First-principles data

Crystal & Symmetry & Method & Remark & Maximum zone-center phonon frequency (no LO-TO splitting) [cm^-1] \\
\hline
KLi6IrO6 & R-3m & r2SCAN & without LO-TO splitting & 679 \\
Pt₅Cu₇ & Cmmm & EAM (force field) & without LO-TO splitting & 253 \\
Ga₂AlTe₃ & C2/m & r2SCAN+rVV10 & without LO-TO splitting & 379 \\
Ni₃In₂Bi & P-6m2 & PBEsol & without LO-TO splitting & 230 \\